Within HSE06 + SOC, the interface of SiGe (87.5% Ge) with SiGe (25% Ge), strained to Si0.375Ge0.625 (001) is found to have a CBO (Si0.75Ge0.25 relative to Si0.125Ge0.875) of -0.518 eV, a VBO (Si0.125Ge0.875 relative to Si0.75Ge0.25) of 0.472 eV, a calculated band gap E_g of Si0.125Ge0.875 of 0.834 eV and a calculated band gap E_g of Si0.75Ge0.25 of 0.789 eV.

Within a dielectric-dependent hybrid + SOC, the interface of β-Al0.75In0.25GaO3 with β-Al0.5In0.25Ga1.25O3, strained to β-Ga2O3 (−201) is found to have a CBO (β-Al0.5In0.25Ga1.25O3 relative to β-Al0.75In0.25GaO3) of -0.241 eV, a calculated band gap E_g of β-Al0.75In0.25GaO3 of 5.527 eV and a calculated band gap E_g of β-Al0.5In0.25Ga1.25O3 of 5.183 eV.

the interface of GaAs with GaAsP (25% P), strained to GaAs (001) was studied in HSE06 + SOC, where its CBO (GaAs0.75P0.25 relative to GaAs) equals 0.135 eV, its VBO (GaAs relative to GaAs0.75P0.25) equals 0.067 eV, its calculated band gap E_g of GaAs equals 1.304 eV and its calculated band gap E_g of GaAs0.75P0.25 equals 1.506 eV.

the interface of Si with SiGe (37.5% Ge), strained to Ge (001) was studied in HSE06 + SOC, where its CBO (Si0.625Ge0.375 relative to Si) equals 0.314 eV, its VBO (Si relative to Si0.625Ge0.375) equals -0.180 eV, its calculated band gap E_g of Si equals 0.469 eV and its calculated band gap E_g of Si0.625Ge0.375 equals 0.602 eV.

Within a dielectric-dependent hybrid + SOC, the interface of K0.5Na0.5SbO3 with KNbO3, strained to KNbO3 (001) (remark: this method failed a lab check: barrier for electrons) is found to have a CBO (KNbO3 relative to K0.5Na0.5SbO3) of 1.397 eV.

Within HSE06 + SOC, the interface of InGaP (68.75% In) with In0.875Ga0.125As0.75P0.25, strained to InP (001) is found to have a CBO (In0.875Ga0.125As0.75P0.25 relative to In0.6875Ga0.3125P) of -0.420 eV, a VBO (In0.6875Ga0.3125P relative to In0.875Ga0.125As0.75P0.25) of -0.301 eV, a calculated band gap E_g of In0.6875Ga0.3125P of 1.329 eV and a calculated band gap E_g of In0.875Ga0.125As0.75P0.25 of 0.609 eV.

Within HSE06 + SOC, the interface of In0.25Ga0.75As0.3125Sb0.6875 with In0.25Al0.75As0.125Sb0.875, strained to InAs (001) is found to have a CBO (In0.25Al0.75As0.125Sb0.875 relative to In0.25Ga0.75As0.3125Sb0.6875) of 0.798 eV, a VBO (In0.25Ga0.75As0.3125Sb0.6875 relative to In0.25Al0.75As0.125Sb0.875) of 0.202 eV, a calculated band gap E_g of In0.25Ga0.75As0.3125Sb0.6875 of 0.336 eV and a calculated band gap E_g of In0.25Al0.75As0.125Sb0.875 of 1.34 eV.

Within HSE06 + SOC, the interface of CdTe with CdSeTe (87.5% Te), strained to CdTe (001) is found to have a CBO (CdSe0.125Te0.875 relative to CdTe) of -0.153 eV, a VBO (CdTe relative to CdSe0.125Te0.875) of 0.028 eV, a calculated band gap E_g of CdTe of 1.266 eV and a calculated band gap E_g of CdSe0.125Te0.875 of 1.141 eV.

SrSn0.25Ti0.75O3/KTaO3 on KTaO3(001) was studied in a dielectric-dependent hybrid + SOC (remark: this method failed a lab check: barrier for electrons), where its CBO (KTaO3 relative to SrSn0.25Ti0.75O3) equals -0.110 eV.

Within HSE06 + SOC, the interface of In0.1875Al0.375Ga0.4375N with GaN, strained to ZnO (0001) is found to have a CBO (GaN relative to In0.1875Al0.375Ga0.4375N) of 0.040 eV, a calculated band gap E_g of In0.1875Al0.375Ga0.4375N of 3.158 eV and a calculated band gap E_g of GaN of 3.036 eV.

Within HSE06 + SOC, the interface of GaAsP (62.5% P) with GaAsP (25% P), strained to GaP (001) is found to have a CBO (GaAs0.75P0.25 relative to GaAs0.375P0.625) of 0.00245 eV, a VBO (GaAs0.375P0.625 relative to GaAs0.75P0.25) of -0.258 eV, a calculated band gap E_g of GaAs0.375P0.625 of 1.89 eV and a calculated band gap E_g of GaAs0.75P0.25 of 1.63 eV.

Within HSE06 + SOC, AlAs/In0.1875Ga0.8125As on GaAs(001) is found to have a CBO (In0.1875Ga0.8125As relative to AlAs) of -0.278 eV, a VBO (AlAs relative to In0.1875Ga0.8125As) of -0.659 eV, a calculated band gap E_g of AlAs of 1.971 eV and a calculated band gap E_g of In0.1875Ga0.8125As of 1.035 eV.

Within HSE06 + SOC, GaAs0.875Sb0.125/In0.5Al0.5As on InP(001) is found to have a CBO (In0.5Al0.5As relative to GaAs0.875Sb0.125) of 0.316 eV, a VBO (GaAs0.875Sb0.125 relative to In0.5Al0.5As) of 0.545 eV, a calculated band gap E_g of GaAs0.875Sb0.125 of 0.569 eV and a calculated band gap E_g of In0.5Al0.5As of 1.429 eV.

the interface of Al0.5Ga0.5P0.6875Sb0.3125 with GaAs0.3125P0.4375Sb0.25, strained to GaAs (001) was studied in HSE06 + SOC, where its CBO (GaAs0.3125P0.4375Sb0.25 relative to Al0.5Ga0.5P0.6875Sb0.3125) equals 0.089 eV, its VBO (Al0.5Ga0.5P0.6875Sb0.3125 relative to GaAs0.3125P0.4375Sb0.25) equals -0.173 eV, its calculated band gap E_g of Al0.5Ga0.5P0.6875Sb0.3125 equals 1.493 eV and its calculated band gap E_g of GaAs0.3125P0.4375Sb0.25 equals 1.409 eV.

Within a dielectric-dependent hybrid + SOC, β-In0.5Ga1.5O3/β-Al0.25In0.5Ga1.25O3 on β-Al0.25In0.5Ga1.25O3(001) is found to have a CBO (β-Al0.25In0.5Ga1.25O3 relative to β-In0.5Ga1.5O3) of 0.140 eV, a calculated band gap E_g of β-In0.5Ga1.5O3 of 4.459 eV and a calculated band gap E_g of β-Al0.25In0.5Ga1.25O3 of 4.526 eV.

the interface of In0.875Ga0.125As0.5Sb0.5 with InGaSb (6.25% In), strained to Al0.9375Ga0.0625Sb (001) was studied in HSE06 + SOC, where its CBO (In0.0625Ga0.9375Sb relative to In0.875Ga0.125As0.5Sb0.5) equals 0.490 eV, its VBO (In0.875Ga0.125As0.5Sb0.5 relative to In0.0625Ga0.9375Sb) equals -0.180 eV, its calculated band gap E_g of In0.875Ga0.125As0.5Sb0.5 equals 0.118 eV and its calculated band gap E_g of In0.0625Ga0.9375Sb equals 0.428 eV.

the interface of In0.375Al0.625As0.4375Sb0.5625 with AlGaSb (25% Al), strained to GaSb (001) was studied in HSE06 + SOC, where its CBO (Al0.25Ga0.75Sb relative to In0.375Al0.625As0.4375Sb0.5625) equals 0.076 eV, its VBO (In0.375Al0.625As0.4375Sb0.5625 relative to Al0.25Ga0.75Sb) equals -0.402 eV, its calculated band gap E_g of In0.375Al0.625As0.4375Sb0.5625 equals 1.206 eV and its calculated band gap E_g of Al0.25Ga0.75Sb equals 0.880 eV.

Within HSE06 + SOC, the interface of GaSb with InAlAs (31.25% In), strained to In0.54Al0.46As (001) is found to have a CBO (In0.3125Al0.6875As relative to GaSb) of -0.106 eV, a VBO (GaSb relative to In0.3125Al0.6875As) of 1.15 eV, a calculated band gap E_g of GaSb of 0.653 eV and a calculated band gap E_g of In0.3125Al0.6875As of 1.69 eV.

Within a dielectric-dependent hybrid + SOC, β-Al0.25In0.25Ga1.5O3/β-Al0.5Ga1.5O3 on β-Ga2O3(010) is found to have a CBO (β-Al0.5Ga1.5O3 relative to β-Al0.25In0.25Ga1.5O3) of 0.469 eV, a calculated band gap E_g of β-Al0.25In0.25Ga1.5O3 of 5.016 eV and a calculated band gap E_g of β-Al0.5Ga1.5O3 of 5.440 eV.

the interface of Ge with SiGe (71.875% Ge), strained to Si0.125Ge0.875 (110) was studied in HSE06 + SOC, where its CBO (Si0.28125Ge0.71875 relative to Ge) equals 0.0222 eV, its VBO (Ge relative to Si0.28125Ge0.71875) equals 0.238 eV, its calculated band gap E_g of Ge equals 0.676 eV and its calculated band gap E_g of Si0.28125Ge0.71875 equals 0.936 eV.

Within HSE06 + SOC, the interface of InGaP (43.75% In) with AlAs, strained to AlP0.875Sb0.125 (001) is found to have a CBO (AlAs relative to In0.4375Ga0.5625P) of -0.300 eV, a VBO (In0.4375Ga0.5625P relative to AlAs) of 0.068 eV, a calculated band gap E_g of In0.4375Ga0.5625P of 2.047 eV and a calculated band gap E_g of AlAs of 1.814 eV.

Within HSE06 + SOC, the interface of ZnMgSe (87.5% Zn) with MgS, strained to GaAs (001) is found to have a CBO (MgS relative to Zn0.875Mg0.125Se) of 0.553 eV, a VBO (Zn0.875Mg0.125Se relative to MgS) of 1.563 eV, a calculated band gap E_g of Zn0.875Mg0.125Se of 2.418 eV and a calculated band gap E_g of MgS of 4.534 eV.

Within HSE06 + SOC, the interface of InAs with InAlAs (56.25% In), strained to In0.75Al0.25As (001) is found to have a CBO (In0.5625Al0.4375As relative to InAs) of 0.581 eV, a VBO (InAs relative to In0.5625Al0.4375As) of 0.250 eV, a calculated band gap E_g of InAs of 0.316 eV and a calculated band gap E_g of In0.5625Al0.4375As of 1.15 eV.

Si0.875Sn0.125/Si0.40625Ge0.59375 on Si(001) was studied in HSE06 + SOC, where its CBO (Si0.40625Ge0.59375 relative to Si0.875Sn0.125) equals 0.241 eV, its VBO (Si0.875Sn0.125 relative to Si0.40625Ge0.59375) equals -0.127 eV, its calculated band gap E_g of Si0.875Sn0.125 equals 0.600 eV and its calculated band gap E_g of Si0.40625Ge0.59375 equals 0.713 eV.

Within HSE06 + SOC, the interface of GaAs with InGaAs (37.5% In), strained to GaAs (001) is found to have a CBO (In0.375Ga0.625As relative to GaAs) of -0.329 eV, a VBO (GaAs relative to In0.375Ga0.625As) of -0.152 eV, a calculated band gap E_g of GaAs of 1.304 eV and a calculated band gap E_g of In0.375Ga0.625As of 0.823 eV.

Within a dielectric-dependent hybrid + SOC, the interface of LaScO3 with Ba0.5Pb0.5HfO3, strained to LaScO3 (001) (remark: this method failed a lab check: barrier for electrons) is found to have a CBO (Ba0.5Pb0.5HfO3 relative to LaScO3) of -1.68 eV.

BiScO3/Sr0.5Pb0.5Hf0.5Ti0.5O3 on Sr0.5Pb0.5Hf0.5Ti0.5O3(001) was studied in a dielectric-dependent hybrid + SOC (remark: this method failed a lab check: barrier for electrons), where its CBO (Sr0.5Pb0.5Hf0.5Ti0.5O3 relative to BiScO3) equals -0.067 eV.

the interface of InAlP (6.25% In) with AlAsP (56.25% P), strained to GaP (001) was studied in HSE06 + SOC, where its CBO (AlAs0.4375P0.5625 relative to In0.0625Al0.9375P) equals 0.005 eV, its VBO (In0.0625Al0.9375P relative to AlAs0.4375P0.5625) equals -0.283 eV, its calculated band gap E_g of In0.0625Al0.9375P equals 2.150 eV and its calculated band gap E_g of AlAs0.4375P0.5625 equals 1.872 eV.

the interface of SiGe (18.75% Ge) with Si, strained to Si0.90625Sn0.09375 (001) was studied in HSE06 + SOC, where its CBO (Si relative to Si0.8125Ge0.1875) equals -0.145 eV, its VBO (Si0.8125Ge0.1875 relative to Si) equals 0.0880 eV, its calculated band gap E_g of Si0.8125Ge0.1875 equals 0.868 eV and its calculated band gap E_g of Si equals 0.811 eV.

Within HSE06 + SOC, the interface of GaAs with In0.125Al0.25Ga0.625As0.3125P0.6875, strained to GaAs (001) is found to have a CBO (In0.125Al0.25Ga0.625As0.3125P0.6875 relative to GaAs) of 0.227 eV, a VBO (GaAs relative to In0.125Al0.25Ga0.625As0.3125P0.6875) of 0.372 eV, a calculated band gap E_g of GaAs of 1.30 eV and a calculated band gap E_g of In0.125Al0.25Ga0.625As0.3125P0.6875 of 1.90 eV.

Within a dielectric-dependent hybrid + SOC, the interface of AgTaO3 with YScO3, strained to YScO3 (001) (remark: this method failed a lab check: barrier for electrons) is found to have a CBO (YScO3 relative to AgTaO3) of 2.774 eV.

the interface of ZnCdTe (31.25% Zn) with MgSeTe (75% Te), strained to CdTe (001) was studied in HSE06 + SOC, where its CBO (MgSe0.25Te0.75 relative to Zn0.3125Cd0.6875Te) equals 0.663 eV, its VBO (Zn0.3125Cd0.6875Te relative to MgSe0.25Te0.75) equals 0.739 eV, its calculated band gap E_g of Zn0.3125Cd0.6875Te equals 1.288 eV and its calculated band gap E_g of MgSe0.25Te0.75 equals 2.689 eV.